Formula, Space group, Case, Theory, Remark, Result
KPuVCl₆, #163, -, r²SCAN+U, -, shortest V–Cl bond length 2.51 Å; shortest Pu–Cl bond length 2.74 Å; shortest K–Cl bond length 3.14 Å
Nb₂Si, #62, "(100) surface, terminated by a half layer of Si over Nb", DFT (r2SCAN), -, E_surf 2.69 J m⁻²
LaRh₅SbP₂, #123, -, DFT (r2SCAN), -, density of states at the Fermi energy 0.31 per eV per atom
magnesium orthogermanate (Mg₂GeO₄), #12, -, a fit to the RPA's screening (on r²SCAN's bands), -, inverse screening radius 1.40 Å⁻¹
AgMnO2, C2/m, -, r²SCAN+U and HSE06, -, maximum polar LO phonon wavenumber 703 1/cm
Na₄CdO₃, #9, (10-1) surface, r²SCAN+rVV10, may be polar, E_surf 0.75 J m⁻²
C13H14CuN4O2S, P-1, -, r²SCAN+rVV10, -, energy above the convex hull 237 meV/atom; cohesive energy 4.83 eV per atom; ρ 1.74 g/cc
SnSbTe2, P4/mmm, -, r²SCAN+rVV10, -, resistivity–mean free path product along the worst axis 11.8 ×10⁻¹⁶ Ω m²
Ba₃MgGeN₄, #52, -, DFT (r2SCAN), -, shortest Ge–N bond length 1.90 Å; shortest Mg–N bond length 2.12 Å; shortest Ba–N bond length 2.72 Å
Y₂IrAgC, #123, "(110) surface, terminated by IrAgC over 2 Y", DFT (r2SCAN), -, work function Φ 4.77 eV
Ag₂FeCuP₂O₈, #81, +3% strain applied along the [001] axis, DFT-PBEsol, -, volume 13.3 A^3/atom
La₆Ge₂Te₃S, #2, "neutral point defect Laᵢ, 36-atom host supercell", DFT (r2SCAN), -, maximum host-atom displacement 0.403 Å
Ba2LaSbO6, R-3, "-1.5% biaxial strain in the (0001) plane, other dimensions held", rSCAN, -, electron band mass 0.69 m_0
Sr₂HgSbAs, #36, -, r²SCAN shifted to the HSE06 gap with spin–orbit coupling, -, refractive index along the a axis at 589 nm 4.20; index of refraction for b-polarized light (589 nm) 3.58; refractive index at 589 nm for light polarized along c 4.01
BaCa₅O₆, #12, -, hybrid DFT (HSE06), -, ρ 3.971 g/cc; mean distance to the closest neighbouring atom 2.365 Å; a-axis lattice constant 6.063 Å; unit-cell edge length b 10.51 Å; cell parameter along the c axis 6.040 Å; lattice parameter β (conventional cell) 109.6 degrees
LaIr₂Zn₂, #123, -, DFT (r2SCAN), -, 3d orbital population per Zn atom (occupied states) 10; occupied Zn 3d band center relative to the Fermi level -7.25 eV